Simulation summary

Sr2TaN3 (C2/c), Ta vacancy, in the growth that favours it most / r2SCAN with HSE06 band edges / formation energy E_f of the defect with charge -4 for a Fermi level at the top of the valence band 14.63 eV / formation energy E_f of the defect with charge -5 for a Fermi level at the top of the valence band 17.46 eV
BaCaGa4O8 (Imm2), La on Ca's site, in the growth that favours it most / r2SCAN with HSE06 band edges / formation energy E_f of the defect with charge +1 for a Fermi level at the top of the valence band -3.69 eV / formation energy E_f of the defect with charge 0 for a Fermi level at the top of the valence band 1.20 eV / formation energy E_f of the defect with charge -1 for a Fermi level at the top of the valence band 6.67 eV
wurtzite GaAs (P6_3mc, No. 186), Ga_i defect, under the most favorable growth conditions for the defect / r2SCAN with HSE06 band edges (remark: further charges may be stable) / formation energy E_f of the defect with charge +1 for a Fermi level at the top of the valence band 1.63 eV / formation energy E_f of the defect with charge 0 for a Fermi level at the top of the valence band 2.96 eV
wurtzite MgSe, Li_i defect, under the most favorable growth conditions for the defect / r2SCAN+rVV10 with HSE06 band edges / formation energy E_f of the defect with charge +1 for a Fermi level at the top of the valence band -2.13 eV / formation energy E_f of the defect with charge 0 for a Fermi level at the top of the valence band 1.49 eV
Ba2LaTaO6 (P2_1/c, No. 14), Ti_Ta defect, under the most favorable growth conditions for the defect / r2SCAN with HSE06 band edges (remark: further charges may be stable) / formation energy E_f of the defect with charge -1 for a Fermi level at the top of the valence band 2.67 eV / formation energy E_f of the defect with charge -2 for a Fermi level at the top of the valence band 7.63 eV
BaHf(PO4)2 (C2/m), O vacancy, site 4i at 0.31 0 0.9, in the growth that favours it most / r2SCAN with HSE06 band edges (remark: further charges may be stable) / formation energy E_f of the defect with charge +1 for a Fermi level at the top of the valence band -1.71 eV / formation energy E_f of the defect with charge 0 for a Fermi level at the top of the valence band 1.00 eV
K4BeP2 (R-3m, No. 166), C_P defect, under the most favorable growth conditions for the defect / r2SCAN+rVV10 with HSE06 band edges / formation energy E_f of the defect with charge +1 for a Fermi level at the top of the valence band 2.73 eV / formation energy E_f of the defect with charge 0 for a Fermi level at the top of the valence band 3.15 eV / formation energy E_f of the defect with charge -1 for a Fermi level at the top of the valence band 4.97 eV
rutile SnO2 (P4_2/mnm, No. 136), Zr_Sn defect, under the most favorable growth conditions for the defect / r2SCAN with HSE06 band edges / formation energy E_f of the defect with charge 0 for a Fermi level at the top of the valence band 0.36 eV
La3YO6 (Ia-3, No. 206), H_i defect, under the most favorable growth conditions for the defect / r2SCAN with HSE06 band edges (remark: further charges may be stable) / formation energy E_f of the defect with charge +1 for a Fermi level at the top of the valence band -1.87 eV / formation energy E_f of the defect with charge -1 for a Fermi level at the top of the valence band 4.03 eV
BaAuSF (Cmme, No. 67), Ba_Au defect, under the most favorable growth conditions for the defect / r2SCAN with HSE06 band edges (remark: further charges may be stable) / formation energy E_f of the defect with charge -1 for a Fermi level at the top of the valence band 6.19 eV
BeGeN2 (I-42d, No. 122), v_Be defect, reservoirs: phases into which the host would decompose / r2SCAN with HSE06 band edges / formation energy E_f of the defect with charge -2 for a Fermi level at the top of the valence band 9.25 eV
Ag3AuSeS (I2_13, No. 199), Au_Ag defect, Wyckoff site 12b, x = 0.86, y = 0, z = 0.25, growth conditions minimizing the defect formation energy / r2SCAN with HSE06 band edges / formation energy E_f of the defect with charge 0 for a Fermi level at the top of the valence band 0.44 eV
Cu2HgSiTe3Se (Cm, No. 8), v_Hg defect, under the most favorable growth conditions for the defect / r2SCAN+rVV10 with HSE06 band edges / formation energy E_f of the defect with charge 0 for a Fermi level at the top of the valence band 1.28 eV / formation energy E_f of the defect with charge -1 for a Fermi level at the top of the valence band 1.30 eV / formation energy E_f of the defect with charge -2 for a Fermi level at the top of the valence band 1.39 eV
ScInO3 (R-3, No. 148), v_Sc defect, under the most favorable growth conditions for the defect / r2SCAN with HSE06 band edges (remark: further charges may be stable) / formation energy E_f of the defect with charge +3 for a Fermi level at the top of the valence band 2.67 eV / formation energy E_f of the defect with charge +2 for a Fermi level at the top of the valence band 3.31 eV / formation energy E_f of the defect with charge +1 for a Fermi level at the top of the valence band 4.50 eV / formation energy E_f of the defect with charge 0 for a Fermi level at the top of the valence band 6.23 eV / formation energy E_f of the defect with charge -1 for a Fermi level at the top of the valence band 7.63 eV / formation energy E_f of the defect with charge -2 for a Fermi level at the top of the valence band 9.11 eV
CuHg2AlS4 (I-4), Cu on Al's site, in the growth that favours it most / r2SCAN with HSE06 band edges / formation energy E_f of the defect with charge -2 for a Fermi level at the top of the valence band 2.42 eV
BiCuO2 (P2_1/m, No. 11), Bi_i defect, under the most favorable growth conditions for the defect / r2SCAN+rVV10 with HSE06 band edges (remark: further charges may be stable) / formation energy E_f of the defect with charge +3 for a Fermi level at the top of the valence band 0.13 eV / formation energy E_f of the defect with charge +1 for a Fermi level at the top of the valence band 1.69 eV / formation energy E_f of the defect with charge 0 for a Fermi level at the top of the valence band 3.19 eV / formation energy E_f of the defect with charge -1 for a Fermi level at the top of the valence band 4.65 eV
BaCuSi2P3 (P2_1/m, No. 11), Se_P defect, 4f (0.38, 0.55, 0.25), growth limit minimizing the defect's ΔHf / r2SCAN with HSE06 band edges (remark: further charges may be stable) / formation energy E_f of the defect with charge +1 for a Fermi level at the top of the valence band 1.10 eV / formation energy E_f of the defect with charge -1 for a Fermi level at the top of the valence band 3.09 eV
NbOF3 (Cmcm), interstitial H, in the growth that favours it most / r2SCAN+rVV10 with HSE06 band edges / formation energy E_f of the defect with charge +1 for a Fermi level at the top of the valence band -3.19 eV
Cu2HfTe2S (C2/m, No. 12), Nb_Hf defect, under the most favorable growth conditions for the defect / r2SCAN with HSE06 band edges / formation energy E_f of the defect with charge +1 for a Fermi level at the top of the valence band 1.05 eV / formation energy E_f of the defect with charge 0 for a Fermi level at the top of the valence band 1.10 eV / formation energy E_f of the defect with charge -1 for a Fermi level at the top of the valence band 1.84 eV
Mg2SiSe4 (Pnma), Co on Mg's site, site 4a at 0 0 0, in the growth that favours it most / r2SCAN with HSE06 band edges / formation energy E_f of the defect with charge +2 for a Fermi level at the top of the valence band 0.25 eV / formation energy E_f of the defect with charge +1 for a Fermi level at the top of the valence band -0.35 eV / formation energy E_f of the defect with charge 0 for a Fermi level at the top of the valence band 0.32 eV / formation energy E_f of the defect with charge -1 for a Fermi level at the top of the valence band 2.45 eV
Zn2Sn2As3N (C2, No. 5), H_i defect, under the most favorable growth conditions for the defect / r2SCAN with HSE06 band edges / formation energy E_f of the defect with charge 0 for a Fermi level at the top of the valence band 0.47 eV
Sc2Se2S (C2/m, No. 12), v_S defect, under the most favorable growth conditions for the defect / r2SCAN with HSE06 band edges (remark: further charges may be stable) / formation energy E_f of the defect with charge +2 for a Fermi level at the top of the valence band -0.42 eV / formation energy E_f of the defect with charge +1 for a Fermi level at the top of the valence band 1.06 eV / formation energy E_f of the defect with charge 0 for a Fermi level at the top of the valence band 2.58 eV
Dy2ZnS4 (Pnma, No. 62), Dy_Zn defect, under the most favorable growth conditions for the defect / r2SCAN with HSE06 band edges / formation energy E_f of the defect with charge +1 for a Fermi level at the top of the valence band -1.04 eV
Sr4SbAsO (I4mm), As on O's site, in the growth that favours it most / r2SCAN+rVV10 with HSE06 band edges / formation energy E_f of the defect with charge +3 for a Fermi level at the top of the valence band 2.20 eV / formation energy E_f of the defect with charge +2 for a Fermi level at the top of the valence band 2.17 eV / formation energy E_f of the defect with charge +1 for a Fermi level at the top of the valence band 2.29 eV / formation energy E_f of the defect with charge 0 for a Fermi level at the top of the valence band 2.76 eV / formation energy E_f of the defect with charge -1 for a Fermi level at the top of the valence band 4.32 eV